CaCu$_2$SiSe$_3$Te in #38, Cm chemical order, 41% hetero-pairs
functional: DFT-PBEsol
harmonic average of the effective mass of holes over crystal directions: 0.434 m_e
E$_{rel}$ (reference: Cm ordering, 54% unlike pairs): 12.44 meV per atom

Ti$_6$Ge$_5$ in #72
functional: DFT (r2SCAN)
electron-phonon coupling strength: 0.77
proportion of the total e-ph coupling strength λ carried by the three lowest-lying branches: 6 %
T$_c$: 7.6 K
anisotropic T$_c$: 8.7 K
superconducting transition temperature from the McMillan formula: 8.0 K
superconducting transition temperature from the Allen–Dynes formula: 8.3 K

LaAg$_3$Zn in #107
functional: DFT (r2SCAN)
imaginary part of the dielectric constant due to interband transitions at 0.5 eV: 85
imaginary part of the dielectric constant due to interband transitions at 0.75 eV: 76
imaginary part of the dielectric constant due to interband transitions at 1 eV: 50
imaginary part of the dielectric constant due to interband transitions at 1.25 eV: 28
imaginary part of the dielectric constant due to interband transitions at 1.5 eV: 14
imaginary part of the dielectric constant due to interband transitions at 2 eV: 9.9

Cs$_5$BiMo$_4$O$_{16}$ in #15, antisite Bi on the Cs sublattice ($\mathrm{Bi_{Cs}}$), at (0, 0.06, 0.25), Wyckoff 4e, for the growth condition that minimizes the defect's E$_f$
functional: r2SCAN with HSE06 band edges
remark: further charges may be stable
defect formation energy ΔH$_D$,q (q = +4, E$_F$ = E$_V$): -6.74 eV
defect formation energy ΔH$_D$,q (q = +2, E$_F$ = E$_V$): -4.83 eV
defect formation energy ΔH$_D$,q (q = +1, E$_F$ = E$_V$): -1.46 eV
defect formation energy ΔH$_D$,q (q = 0, E$_F$ = E$_V$): 2.26 eV

chalcopyrite GaAs$_{0.5}$P$_{0.5}$, antisite P on the Ga sublattice ($\mathrm{P_{Ga}}$), at the chemical potential limit most favorable to the defect
functional: r2SCAN with HSE06 band edges
defect formation energy ΔH$_D$,q (q = +2, E$_F$ = E$_V$): 0.43 eV
defect formation energy ΔH$_D$,q (q = +1, E$_F$ = E$_V$): 1.17 eV
defect formation energy ΔH$_D$,q (q = 0, E$_F$ = E$_V$): 2.14 eV
defect formation energy ΔH$_D$,q (q = -1, E$_F$ = E$_V$): 3.76 eV
defect formation energy ΔH$_D$,q (q = -2, E$_F$ = E$_V$): 5.64 eV
defect formation energy ΔH$_D$,q (q = -3, E$_F$ = E$_V$): 8.25 eV

Gd2SiO5 in P21/c, (010) surface, ending in O over GdO, from the bulk band edges
functional: hybrid DFT (HSE06)
surface ionisation energy: 7.53 eV

BeGe$_{20}$Si$_{10}$N$_{40}$(100) surface in #6
functional: DFT (r2SCAN)
remark: may be polar
surface energy γ: 1.78 J/m²

Zn$_2$GaTaN$_4$ in #121, temperature: 300
functional: Boltzmann equation in PET-MAD, on a structure that the potential relaxed and DFT didn't
proportion of lattice thermal conductivity due to interband phonon tunnelling at 300 K (Boltzmann transport, machine-learned interatomic potential): 0.23 %
4-phonon scattering normalised by total scattering for heat-transporting modes at 300 K (phonon Boltzmann equation, MLFF): 4.4 %
phonon MFP at 50% of cumulative κ$_L$ at 300 K from the Boltzmann transport equation with an MLIP: 217.9 nm
κ$_{ph}$(300 K) along a from Boltzmann transport with a machine-learned force field: 60.22 W/mK
MLIP-based phonon thermal conductivity in the b direction at 300 K from Boltzmann transport theory: 60.22 W/mK
phonon thermal conductivity along the c axis at 300 K from the BTE with an ML potential: 50.85 W/mK

CaRu2B2 in Fddd, no spin
functional: DFT (r2SCAN)
calculated density: 6.06 g/cm3
cohesive energy of the solid: 5.80 eV atom⁻¹
N(E$_F$): 0.489 per eV per atom

Sc3CoSi3 in C2/m
functional: DFT (r2SCAN)
largest local spin moment inside an integration sphere: 0.70 Bohr magnetons

TcICl$_3$ in #9
functional: hybrid DFT (HSE06)
calculated E$_g$ (direct): 1.93 eV

Fe2SiO3Se in Ima2
functional: r2SCAN+rVV10
calculated density: 3.87 g/cm3
energy relative to the most stable decomposition products: 276 meV per atom
cohesive energy of the solid: 5.26 eV atom⁻¹
N(E$_F$): 0.07 per eV per atom